| Formula | Space group | System | Theory | Remark | Result |
|---|---|---|---|---|---|
| (0 1 0) F₂O₈Ta₃Tl surface | Cmmm | - | r2SCAN | - | surface energy 1.48 J/m2 |
| Ba₃O₃S₄V₂ | P6₃ | - | r2SCAN | - | rms displacement at 298 K (Ba, c) 0.119 Å; rms displacement at 298 K (Ba, perpendicular to c) 0.110 Å; rms displacement at 298 K (V, c) 0.088 Å; rms displacement at 298 K (V, perpendicular to c) 0.095 Å; rms displacement at 298 K (O, c) 0.128 Å; rms displacement at 298 K (O, perpendicular to c) 0.116 Å |
| GaRhRuTi | F4̄3m | T = 300 K | r2SCAN | - | frequency below which heat is carried (50%) 129 cm-1; frequency below which heat is carried (90%) 206 cm-1 |
| Au₂PdSr₄ | Cm | - | r2SCAN | - | volume 32.6 Å³/atom |
| AlGaOs | P3₁12 | - | HSEsol | - | formation energy -0.51 eV/atom |
| C₃Cr₄Ga₃Sc₂ | C2/c | - | r2SCAN | - | states at the Fermi level per eV per atom of its element (Sc 3d) 0.26; states at the Fermi level per eV per atom of its element (Cr 3d) 0.63; states at the Fermi level per eV per atom of its element (Ga 4s) 0.022; states at the Fermi level per eV per atom of its element (Ga 4p) 0.15; states at the Fermi level per eV per atom of its element (C 2p) 0.13 |
| CaNP | P2₁/m | - | r2SCAN | - | formation energy -1.01 eV/atom |
| AuCGeSc₄ | Cmcm | - | r2SCAN | - | interband ε2 (3 eV) 13; interband ε2 (5 eV) 8.4 |
| AlGaInP₃ | C222₁ | - | r2SCAN | without LO-TO splitting | highest zone-center phonon 431 cm-1 |
| C6H18B10O2 | P-1 | - | r2SCAN+rVV10 | - | electron mass (at 15° from [110]) 4.2 m_e; electron mass (at 7° from [01−1]) 7.6 m_e; electron mass (at 16° from [1−10]) 9.2 m_e |
| AgAlTa | Imma | - | r2SCAN | - | formation energy -0.01 eV/atom |
| ZrTi2Se4 | C2/m | - | HSE06 | - | sizes of the largest moments within atomic spheres (Ti) 0.97 μB; sizes of the largest moments within atomic spheres (Zr) 0.18 μB |
| PdTa₄V | Amm2 | +3% [100] uniaxial strain | SOGGA | - | volume 16.4 Å³/atom |
| amorphous Bi68Nb20Ti12 oxide | - | - | r2SCAN+rVV10 | a learned potential made the glass | density 7.345 g/cm³; Young's modulus 53.067 GPa; mean coordination of the cations 5.407; mean bond length 2.184 Å; formation energy -1.982 eV/atom |
| Cs2ReIBr5 | I4mm | - | HSE06 | - | calculated band gap 2.74 eV |
| S₂Sr₃Te | Immm | sulfur antisite on the tellurium site (S_Te), growth conditions giving the lowest defect formation energy | r2SCAN+rVV10 with HSE06 band edges | Its formation energy is below zero at every Fermi level, so either the crystal takes up this defect in bulk, or a competing phase that would limit it isn't listed | formation energy with Fermi level at valence band top (charge 0) -0.14 eV |